Computed values

compound, symmetry, case, method, high-frequency dielectric constant ε∞ used in the AMSET calculation
chalcopyrite In0.5Ga0.5P, -, "temperature: 300, bands: hse06, carriers: holes, doping: 19", perturbation theory (r2SCAN), 9.5
hafnium tin oxide (HfSnO4), Cmmm, -, perturbation theory (r2SCAN), 4.2